Fr3NpF6 in C2/m
functional: r2SCAN shifted to the HSE06 gap
n∞: 1.55
high-frequency dielectric constant ε∞: 2.39
refractive index at a wavelength of 589 nm: 1.56
long-wavelength refractive-index anisotropy: 0.023
Δn(589 nm): 0.024
direct-transition absorption onset at α = 1 × 10⁴ cm⁻¹: 4.15 eV

Cs2 F7 Ta1 in No. 15
functional: r2SCAN shifted to the HSE06 gap
n∞: 1.52
high-frequency dielectric constant ε∞: 2.30
refractive index at a wavelength of 589 nm: 1.53
long-wavelength refractive-index anisotropy: 0.026
Δn(589 nm): 0.027
Abbe number: 80

CsRbTl2Cl4 in P2/m
functional: r2SCAN+rVV10 shifted to the HSE06 gap
n∞: 1.79
high-frequency dielectric constant ε∞: 3.21
refractive index at a wavelength of 589 nm: 1.83
long-wavelength refractive-index anisotropy: 0.010
Δn(589 nm): 0.011
Abbe number: 27

Ag1 O2 Rh1 in No. 194
functional: r2SCAN shifted to the HSE06 gap
n∞: 2.82
high-frequency dielectric constant ε∞: 7.93
refractive index at a wavelength of 589 nm: 3.16
long-wavelength refractive-index anisotropy: 0.001
Δn(589 nm): 0.201
direct-transition absorption onset at α = 1 × 10⁴ cm⁻¹: 2.46 eV